Computed values

Within r2SCAN meta-GGA, orthorhombic dimolybdenum carbide is found to have a unit cell volume (Z = 4) of 148.9 Å³.
Within r2SCAN meta-GGA, NiTh2N3 [Immm] is found to have a unit cell volume of 170.9 Å³, a number of atoms in the cell of 12 and a volume per atom of 14.24 Å³.
Within DFT (PBEsol), Ti2NbCo3 [Imma] is found to have a unit cell volume of 308.6 Å³ and a number of formula units Z of 4.
BaSnSb2 [I-42d] was studied in r2SCAN+rVV10, where its unit cell volume (Z = 4) equals 600.3 Å³ and its volume per atom equals 37.52 Å³.
In2Al3As5 [C2] was studied in PET-MAD-S 1.6 (machine-learned potential), where its unit cell volume equals 498.6 Å³ and its number of atoms in the cell equals 20.
Within r2SCAN meta-GGA, RbK2Cu3P2 [R-3m] is found to have a unit cell volume (hexagonal axes, 24 atoms) of 568.8 Å³.
ZrSb [P63/mmc] was studied in r2SCAN+rVV10, where its unit cell volume equals 198.0 Å³, its number of formula units Z equals 4 and its volume per atom equals 24.75 Å³.
rhombohedral perovskite LAO was studied in r2SCAN meta-GGA, where its unit cell volume (hexagonal axes) equals 327.1 Å³ and its number of atoms in the cell equals 30.
Ga5NAs4 [Imm2] was studied in PET-OMat-S (machine-learned potential), where its unit cell volume equals 417.7 Å³ and its number of formula units Z equals 2.
Within r2SCAN+rVV10, Te2Se [P-3m1] is found to have a unit cell volume (3 atoms) of 84.96 Å³.
Within DFT-LDA, HfNbAlC [P-3m1] is found to have a unit cell volume of 119.9 Å³ and a number of formula units Z of 2.
Within PBE+U, RbKVO3 [Cmcm] is found to have a unit cell volume of 435.8 Å³ and a number of formula units Z of 4.